{"formula": "NbCoB4", "sg": "No. 191", "xc": "r2SCAN meta-GGA", "electron occupation of the 4d subshell per niobium atom": 4.1, "normalized first moment of the occupied Nb 4d projected density of states about EF [eV]": -4.75, "electron occupation of the 3d subshell per cobalt atom": 7.9, "normalized first moment of the occupied Co 3d projected density of states about EF [eV]": -2.49, "electron occupation of the 2p subshell per boron atom": 2.5, "normalized first moment of the occupied B 2p projected density of states about EF [eV]": -6.40}
{"formula": "orthorhombic barium carbonate (001) on a cubic gallium nitride (111)A substrate", "xc": "r2SCAN+rVV10 with HSE06 band edges", "valence band step from GaN to BaCO3 [eV]": -1.92, "conduction band step from GaN to BaCO3 [eV]": 1.34}
{"formula": "Ni3AgSn2Sb", "sg": "Cm", "case": "-3% biaxial strain in the (100) plane", "xc": "HSE06 hybrid DFT", "average volume per atom [Å³ per atom]": 16.9}
{"formula": "AgZn5Al", "sg": "No. 15", "xc": "r2SCAN meta-GGA", "electron occupation of the 4d subshell per silver atom": 9.9, "normalized first moment of the occupied Ag 4d projected density of states about EF [eV]": -5.54, "electron occupation of the 3d subshell per zinc atom": 10, "normalized first moment of the occupied Zn 3d projected density of states about EF [eV]": -8.08, "electron occupation of the 3p subshell per aluminum atom": 3.3, "normalized first moment of the occupied Al 3p projected density of states about EF [eV]": -3.87}
{"formula": "C14H18F2N6O6", "sg": "No. 2", "xc": "r2SCAN+rVV10", "electron occupation of the 2p subshell per nitrogen atom": 3.9, "occupied N 2p band centre relative to the VBM [eV]": -5.08, "electron occupation of the 2p subshell per fluorine atom": 5.3, "occupied F 2p band centre relative to the VBM [eV]": -6.19}
{"formula": "WCu2", "sg": "No. 139", "case": "using the TaCu2 cell parameters", "xc": "HSE06 hybrid DFT", "near-Fermi-level density of states (DOS, window half-width ≈ 0.2 eV) [states/eV per atom]": 0.436, "Fermi velocity averaged over the Fermi surface [10⁵ m/s]": 6.234}
{"formula": "In0.3125Al0.5Ga0.1875N/AlxGa1−xN (x = 0.4375) heterostructure grown on GaN(10−10)", "xc": "HSE06 + spin-orbit coupling", "conduction band step from In0.3125Al0.5Ga0.1875N to Al0.4375Ga0.5625N [eV]": 0.721, "calculated energy gap of In0.3125Al0.5Ga0.1875N [eV]": 2.783, "calculated energy gap of Al0.4375Ga0.5625N [eV]": 3.911}
{"formula": "ZrVO4", "sg": "No. 12", "xc": "r2SCAN+U", "TN [K]": 9.1, "T_ord (mean field) [K]": 17, "ΘCW [K]": 15, "spin-wave bandwidth [meV]": 15, "spin-wave velocity vsw (maximum) [km/s]": 1.3, "minimum spin-wave velocity [km/s]": 0.25}